When orthorhombic MnSbS<sub>2</sub>Cl (Pnma) is calculated with PBE, the largest site-resolved magnetic moment is 4.17 μB, the magnetization is 0.00 T and the min(E<sub>non</sub>-FM) − E<sub>FM</sub> is -57 meV per magnetic atom.